First-principles data

With PBEsol, we obtain for Sc2V2O7 (C2/m) a magnetic moment per formula unit of 2.00 μB.
With r2SCAN, we obtain for tetragonal BiPt2La4 (No. 122) a total magnetic moment of 0.00 μB per formula unit.
With PBE+U, we obtain for Co3Mn4O6F6 (I-43m) (remark: another spin order may be lower) a net moment per formula unit of 6.99 μB.
Calculations on orthorhombic In4SeS5 (No. 74) with r2SCAN yield a magnetic moment per formula unit of 0.00 μB.
Calculations on orthorhombic CuPt2Li (No. 25) with PBEsol yield a total magnetic moment per formula unit of 0.00 Bohr magnetons.
Calculations on tetragonal IrCeGe3 (No. 107) with PBEsol+SOC yield a net magnetisation of 0.40 μB per formula unit.
Calculations on L10 FeNi with revPBE yield a net moment per formula unit of 3.37 μB.
Calculations on trigonal Hf2SeS3 (No. 156) with LDA yield a net moment of 0.00 μB/formula unit.
With r2SCAN+U, we obtain for La2CoRuO6 (R-3) a total spin moment per formula unit of 1.0 μB.
Calculations on orthorhombic PaBC (No. 63) with r2SCAN yield a total magnetic moment per formula unit of 0.00 μB.
Calculations on braunite (Mn7SiO12) with rev-vdW-DF2 (remark: in its own antiferromagnetic order) yield a total magnetic moment per formula unit of 0.00 Bohr magnetons.
Calculations on Fe2CoPd9 (P4/mmm) with r2SCAN yield a total magnetic moment per formula unit of 12.06 Bohr magnetons.